Calculations on ordered Hf0.5Ti0.5Pd3 (P4/mmm) with r²SCAN yield a states at the Fermi level of 0.19 per eV per atom.
With r2SCAN+rVV10 on a learned potential's paths, we obtain for migration of the potassium interstitial in AuK2Sb (Cmcm) (ion charge: 1, path: the easiest that leads in all three directions) a migration barrier in all three directions of 0.43 eV.
With r2SCAN shifted to the HSE06 gap, we obtain for Rb2GeTeO6 (R3) a refractive index at long wavelengths of 1.76, an electronic permittivity of 3.08, a refractive index at 589 nm of 1.78, a birefringence at long wavelengths of 0.032, a birefringence at 589 nm of 0.036 and a Abbe number of 44.
With r²SCAN, we obtain for PuBa2RbO6 (P21/c) a site moments (Pu) of 1.17 μB.
With r²SCAN, we obtain for In2O5P (P-1) a rms displacement along one axis at 298 K (In) of 0.077 Å, a rms displacement along one axis at 298 K (P) of 0.067 Å and a rms displacement along one axis at 298 K (O) of 0.087 Å.
With r²SCAN, we obtain for a Li5SbO5(110) slab (C2/m) a surface energy of 0.95 J/m2.
Calculations on Np2PaK3O9 (P-3m1) with r²SCAN yield an energy above hull of 26 meV/atom, a cohesive energy of 5.99 eV/atom, a density of 6.71 g/cm³ and a formation energy with spin-orbit coupling of -3.134 eV/atom.
Calculations on UCs2SbS6 (R-3m) with r2SCAN+rVV10 yield a formation energy of -1.14 eV/atom.
Calculations on ZrFeCoAl (F-43m) with r²SCAN yield a mean Bader basin volume (Zr) of 13.1 Å³, a mean Bader basin volume (Fe) of 16.9 Å³, a mean Bader basin volume (Co) of 17.1 Å³ and a mean Bader basin volume (Al) of 9.5 Å³.
Calculations on SnAs2O4 (P21/c) with r²SCAN yield an electron mass (along b) of 0.94 m_e, an electron mass (at 4° from [10−1]) of 1.0 m_e and an electron mass (at 15° from [101]) of 1.8 m_e.
Calculations on Ta2AgF12 (P-1) with r2SCAN+rVV10 yield a bulk modulus of 21 GPa.
With r²SCAN, we obtain for SrBiO5N (Cm) a shear modulus of 22.9 GPa, a Young's modulus of 59.3 GPa, a Poisson ratio of 0.29, a density of 5.41 g/cm³, a hydrostatic bulk modulus of 46.8 GPa and a universal anisotropy index of 0.69.
Calculations on BiIn2Te (Cmcm) with r2SCAN+rVV10 yield an absorption of a small sphere in water (400 to 700 nm) of 13 μm²/μm³ and an absorption of a small sphere in water (700 to 1350 nm) of 4.8 μm²/μm³.
With r2SCAN+D3(BJ), we obtain for xenon (Xe) (P63/mmc) a lowest optical phonon at the zone centre (negative if imaginary) of 19.67 cm⁻¹.
Calculations on Ca2H2(CN2) (P-3m1) with r²SCAN yield a field gradient Vzz (Ca) of 1.13 ×10²¹ V/m², a field gradient's asymmetry (Ca) of 0.00, a quadrupole coupling size (Ca) of 1.11 MHz, a highest NQR line (Ca) of 0.238 MHz, a field gradient Vzz (C) of -4.21 ×10²¹ V/m² and a field gradient's asymmetry (C) of 0.00.
With r2SCAN+rVV10, we obtain for Pnma platinum silicide (101)/F-43m zinc selenide (110) (remark: this method failed a lab check: work of separation) a work of separation of 1.02 J/m².
With r²SCAN, we obtain for the (100) surface of YNi4As2 (P42/mnm) (ending in Ni over Ni and As and, on the other side, ending in Y over Ni) a mean surface energy of 1.78 J/m² and a mean tensile surface stress averaged over directions of 0.7 N/m.
With r2SCAN+rVV10, we obtain for CuH10C10P2O2I (C2) (remark: without LO-TO splitting) a highest zone-center phonon of 3552 cm-1.
With HSE06+SOC, we obtain for SnSr2Te3 (Immm) a undoped Seebeck coefficient with scattering by density of states (900 K) of -733 μV/K.
Calculations on Li3SbO4 (P2/c) with r²SCAN yield a mean phonon frequency (Li) of 354 cm-1, a mean phonon frequency (Sb) of 241 cm-1 and a mean phonon frequency (O) of 443 cm-1.
With r²SCAN, we obtain for Au2YLaGe2 (P3m1) a nearest neighbours (Au–Ge) of 2.59 Å, a nearest neighbours (Y–Au) of 3.02 Å and a nearest neighbours (La–Ge) of 3.12 Å.
With r2SCAN+rVV10, we obtain for In5Se6 (C2/m) a states at the Fermi level per eV per atom of its element (In 5s) of 0.19, a states at the Fermi level per eV per atom of its element (In 5p) of 0.069 and a states at the Fermi level per eV per atom of its element (Se 4p) of 0.14.
Calculations on a neutral selenium-on-lead antisite defect (site 2 of 2) in Pb6SSe3Te2 (C2/m) (supercell size: 36 atoms) with HSE yield a calculated widest gap near the Fermi level of 0.992 eV and a calculated gap between filled and empty levels of 0.992 eV.
With r²SCAN, we obtain for AlCu2Pd3 (Cmmm) a resistivity times mean free path along worst axis of 17.0 ×10⁻¹⁶ Ω m².